Calculated properties

We ran r2SCAN+U on orthorhombic NiMg<sub>2</sub>CuO<sub>4</sub> (#74) and found that its cell volume is 300.5 Å³ and its number of formula units Z is 4.
When cubic CoRu (#221) is calculated with PBEsol, the cell volume is 23.97 Å³ and the number of formula units Z is 1.
When orthorhombic MnKFrF<sub>5</sub> (#47) is calculated with HSE06, the cell volume (8 atoms) is 163.9 Å³ and the volume per atom is 20.49 Å³.
We ran r2SCAN on rhombohedral zirconium monoboride (#166) and found that its cell volume (hexagonal axes, Z = 6) is 166.9 Å³.
When monoclinic PbSr<sub>2</sub>B<sub>3</sub>P<sub>3</sub>O<sub>15</sub> (#5) is calculated with r2SCAN, the cell volume is 561.7 Å³, the number of atoms in the cell is 48 and the volume per atom is 11.70 Å³.
When Mg3BeTe4 (P-43m) is calculated with PBEsol, the cell volume is 241.7 Å³, the number of formula units Z is 1 and the volume per atom is 30.22 Å³.
When tetragonal Ag<sub>2</sub>Pt<sub>5</sub>Ni (#139) is calculated with r2SCAN, the cell volume (Z = 2) is 244.0 Å³.
When Cu3As (P63/mmc) is calculated with rev-vdW-DF2, the cell volume (Z = 2) is 111.9 Å³.
We ran N12 on chalcopyrite ZnGeAs2 (I-42d) and found that its cell volume is 357.5 Å³, its number of atoms in the cell is 16 and its volume per atom is 22.34 Å³.
We ran r2SCAN on tetragonal SnInPt<sub>2</sub> (#123) and found that its cell volume (Z = 1) is 72.53 Å³.
We ran PBEsol on monoclinic Pd<sub>6</sub>Co<sub>2</sub>FeMn (#11) and found that its cell volume (Z = 2) is 270.5 Å³.
We ran r2SCAN on BaIr2B2 (I4/mmm) and found that its cell volume (Z = 2) is 177.6 Å³ and its volume per atom is 17.76 Å³.